{"compound": "ZrSeS/MoxW1−xS2 (x = 0.5) heterobilayer", "method": "HSE06 with r2SCAN's spin-orbit shift", "computed band gap of Mo0.5W0.5S2 [eV]": 2.05, "computed band gap of ZrSeS [eV]": 1.38}
{"compound": "tetragonal MgNbTi2", "space_group": "P4/mmm", "method": "r2SCAN+D3(BJ)-ATM", "density of states N(E) averaged over approximately E_F ± 0.2 eV [states/eV per atom]": 1.222, "avg. Fermi velocity v_F [10⁵ m/s]": 2.705}
{"compound": "CsCl-type OsZr", "method": "DFT (r2SCAN)", "Fermi-level DOS including spin-orbit effects [per eV per atom]": 0.18, "cohesive energy per atom with spin-orbit coupling (SOC) [eV per atom]": 7.30}
{"compound": "rhombohedral TcU3Tl3S8", "space_group": "R-3m", "method": "r2SCAN+rVV10", "magnetic moment per atom [μB per atom]": 0.00}